Calculated properties

Compound  Space group  Theory  Remark  Bulk over shear modulus  Longitudinal sound speed [km/s]  Transverse sound speed [km/s]  Mean sound speed [km/s]  Debye temperature [K]  Minimum lattice thermal conductivity [W/(m K)]  observed
PtZrLa  P4/nmm, tetragonal  r2SCAN meta-GGA  metallic, and in good metals electrons carry most of the heat  3.59  3.72  1.67  1.89  190  0.45  -
SnMnSb₂O₈  Cmmm, orthorhombic  r2SCAN+U  -  2.10  6.91  3.73  4.16  543  1.5  -
KI  Pm-3m  r2SCAN+rVV10  -  1.89  2.79  1.55  1.73  153  0.29  KI (cubic, Fm-3m): Debye temperature = 132 K; KI (rock salt, Fm-3m): longitudinal speed of sound = 2.54 km/s (single crystal, 298 K, Hill average of single-crystal constants, ultrasonic pulse), transverse speed of sound = 1.382 km/s (single crystal, 295 K, Hill average of single-crystal constants, ultrasonic pulse)
CoTl₂Br₄  P2₁/m, monoclinic  r2SCAN+U+rVV10  -  3.62  2.01  0.91  1.02  96  0.21  -
FeK₃O₃  C2/m, monoclinic  r2SCAN+U  -  2.33  4.82  2.52  2.82  321  0.80  -
W₂PrLiO₈  P-1, triclinic  r2SCAN meta-GGA  -  2.04  4.50  2.45  2.73  345  0.94  -
Sn5As4S  I4/mmm  r2SCAN meta-GGA  metallic, and in good metals electrons carry most of the heat  1.89  4.26  2.37  2.64  273  0.60  -
TiSc₃Mg₂S₈  R-3m, rhombohedral  r2SCAN meta-GGA  -  2.71  6.50  3.23  3.63  390  0.94  -
SnY₅  Cmmm, orthorhombic  r2SCAN meta-GGA  metallic, and in good metals electrons carry most of the heat  1.59  4.02  2.35  2.61  249  0.50  -
Sc4AgGa2Al  R-3m  r2SCAN meta-GGA  metallic, and in good metals electrons carry most of the heat  2.39  5.19  2.69  3.01  335  0.82  -
Ga₄LaSr  P6/mmm, hexagonal  r2SCAN meta-GGA  metallic, and in good metals electrons carry most of the heat  1.26  4.61  2.86  3.16  322  0.68  -
FeSr₃Ge₂O₉  P-3m1, trigonal  r2SCAN+U  metallic, and in good metals electrons carry most of the heat  1.55  6.88  4.05  4.49  597  1.7  -
CrPd2Cu  P4/mmm  r2SCAN meta-GGA  metallic, and in good metals electrons carry most of the heat  2.69  4.94  2.46  2.76  341  0.95  -
Cu₄Y₃Ge₂Si₂  Immm, orthorhombic  r2SCAN meta-GGA  metallic, and in good metals electrons carry most of the heat  1.40  5.82  3.52  3.89  450  1.1  -
Ti₃HfC₂Sb₂  P3m1, trigonal  r2SCAN meta-GGA  metallic, and in good metals electrons carry most of the heat  2.75  5.26  2.61  2.92  349  0.94  -
ZrSnO3  R-3  r2SCAN+rVV10  -  1.67  3.82  2.20  2.44  282  0.69  -
MgAu2Zn6  C2/m  r2SCAN meta-GGA  metallic, and in good metals electrons carry most of the heat  3.74  3.55  1.58  1.78  210  0.59  -
Ti4Co5Zn  P4/mmm  r2SCAN meta-GGA  metallic, and in good metals electrons carry most of the heat  1.72  6.29  3.60  4.00  506  1.4  -
SnZnCaAs₂  Cmc2₁, orthorhombic  r2SCAN meta-GGA  -  1.74  4.04  2.30  2.56  262  0.57  -
AlLiP₂S₆  C2/c, monoclinic  r2SCAN+rVV10  -  1.46  4.65  2.78  3.08  335  0.76  -
PtPdCaGe₂  P4/nmm, tetragonal  r2SCAN meta-GGA  metallic, and in good metals electrons carry most of the heat  4.16  4.13  1.76  1.99  223  0.60  -
AlInTe₃  Cc, monoclinic  r2SCAN+rVV10  -  1.68  3.03  1.75  1.94  178  0.35  -
InZr₂Sc  I4/mmm, tetragonal  r2SCAN meta-GGA  metallic, and in good metals electrons carry most of the heat  1.91  4.85  2.69  3.00  316  0.71  -
Nb₂Sr₄O₉  P6₃/m, hexagonal  r2SCAN meta-GGA  -  2.17  5.62  3.00  3.36  399  1.0  -
UFe2P2  I4/mmm  r2SCAN meta-GGA  metallic, and in good metals electrons carry most of the heat  1.59  5.14  3.01  3.33  409  1.1  -
V₂MnS₆  C2/m, monoclinic  r2SCAN+rVV10  -  1.87  4.56  2.55  2.83  320  0.77  -
C₁₀H₁₄INO₃  P-1, triclinic  r2SCAN+rVV10  -  2.31  3.11  1.63  1.82  256  0.79  -
Sr2Ag3Ge  Pmm2  r2SCAN meta-GGA  metallic, and in good metals electrons carry most of the heat  2.20  3.42  1.82  2.03  204  0.45  -
Ca₄P₂Te  Fd-3m, cubic  r2SCAN+rVV10  -  4.31  4.51  1.90  2.14  199  0.45  -
Mg4TeSe3  R3m  r2SCAN+rVV10  -  2.93  4.44  2.15  2.42  238  0.53  -
InMg₄  I4/m, tetragonal  r2SCAN meta-GGA  metallic, and in good metals electrons carry most of the heat  2.01  4.78  2.61  2.91  307  0.70  -
AuPd₂Ca₂  Immm, orthorhombic  r2SCAN meta-GGA  metallic, and in good metals electrons carry most of the heat  3.05  3.84  1.83  2.06  221  0.54  -